Calculated properties

Within DFT (r2SCAN), Sr3SSe2 (P-3m1) is found to have a unit cell volume (6 atoms) of 178.4 Å³.
Within r2SCAN+rVV10, Sr2Mg2As3 (C2/m) is found to have a unit cell volume (28 atoms) of 720.2 Å³.
Within DFT (r2SCAN), Li7Ho8CuO16 (Pm) is found to have a unit cell volume of 391.7 Å³ and a number of atoms in the cell of 32.
Au2O3Se3S (P21/m) was studied in HSE06+D3, where its unit cell volume (Z = 2) equals 332.1 Å³.
Within r2SCAN+U+rVV10, RbTl3Mn2Cl9 (P-3m1) is found to have a unit cell volume (Z = 1) of 443.9 Å³ and a volume per atom of 29.59 Å³.
SrCaPdAl (R3m) was studied in r2SCAN+rVV10, where its unit cell volume (hexagonal axes) equals 379.2 Å³ and its number of atoms in the cell equals 12.
ordered Hf0.5Ti0.5O2 (C2/m) was studied in DFT (PBEsol), where its unit cell volume (24 atoms) equals 304.6 Å³.
Within DFT (r2SCAN), Cu3Mo2O9 (P-1) is found to have a unit cell volume of 375.5 Å³, a number of atoms in the cell of 28 and a volume per atom of 13.41 Å³.
Within PET-MAD-S 1.6 (machine-learned potential), zinc-blende indium phosphide (F-43m) is found to have a unit cell volume of 205.8 Å³, a number of atoms in the cell of 8 and a volume per atom of 25.72 Å³.
MnPtCoGe (F-43m) was studied in DFT (r2SCAN), where its unit cell volume equals 219.7 Å³ and its number of formula units Z equals 4.
ordered Hf0.75Ti0.25B (Cmmm) was studied in SevenNet-l3i5 (machine-learned potential), where its unit cell volume (16 atoms) equals 215.8 Å³.
Li4V5Cr3O16 (Cm) was studied in PBE+U, where its unit cell volume (Z = 2) equals 575.7 Å³ and its volume per atom equals 10.28 Å³.